{"compound": "VHfCN", "space_group": "R3m", "method": "optB88-vdW", "conventional cell volume (hexagonal axes, Z = 3) [Å³]": 126.1}
{"compound": "rhombohedral lead magnesium sulfide Pb3Mg2S5", "space_group": "#160", "method": "r2SCAN+rVV10", "cell volume (hexagonal axes) [Å³]": 767.1, "number of atoms in the cell": 30}
{"compound": "monoclinic barium cobalt iron nitride Ba4CoFeN4", "space_group": "#8", "method": "HSE06", "unit cell volume [Å³]": 426.4, "number of formula units Z": 2, "volume per atom [Å³]": 21.32}
{"compound": "monoclinic CGeSi8", "space_group": "#8", "method": "PBEsol", "cell volume V (Z = 2) [Å³]": 365.8, "volume per atom [Å³]": 18.29}